Computed values

RbLu(SO4)2 (space group P2/c, No. 13); HSE06 hybrid DFT; computed band gap: 8.0 eV
HgSnGeO5 (space group C2/c, No. 15); HSE06 hybrid DFT; computed band gap: 2.7 eV
SrPd2SiAs (space group I4mm), on the lattice of SrPd2SiP; HSE06 hybrid DFT; computed band gap: 0.0 eV
ZrTi2Te6 (space group P-31m, No. 162); HSE06+D3(BJ); computed band gap: 0.0 eV
KTlBa2Br6 (space group R3, No. 146); AM05; computed band gap: 4.4 eV
ordered Sn0.25Ge0.125Si0.625 (space group R3m, No. 160); DFT (PBEsol); computed band gap: 0.0 eV
La2Pt8NiPd (space group P6/mmm, No. 191); HISS; computed band gap: 0.0 eV
Ti2CoNiIr2Ga2 (space group P-4m2, No. 115); r2SCAN meta-GGA; computed band gap: 0.0 eV
NiVO4 (space group Imma, No. 74); HSE06 hybrid DFT; computed band gap: 2.0 eV
BeZnS2 (space group P-4m2); DD-r2SCANH; computed band gap: 4.6 eV
LiNbO3-type MgTiO3 (space group R3c); DD-RSH-CAM; computed band gap: 6.7 eV; vs experiment: MgTiO3 (geikielite, R-3): band gap = 3.7 eV
Ag2CuTaTe4 (space group P-42m); r2SCAN+rVV10; computed band gap: 1.3 eV
Rb6Cu3MnTa2Se4S8 (space group Fddd, No. 70); HSE06 hybrid DFT; computed band gap: 0.0 eV
MgZr4O9 (space group C2/m, No. 12); GW (G₀W₀@r2SCAN); computed band gap: 5.7 eV
CrAu2 (space group C2/m, No. 12); r2SCAN meta-GGA; computed band gap: 0.0 eV
BaBiBO4 (space group C2/m); HSE06 hybrid DFT; computed band gap: 4.1 eV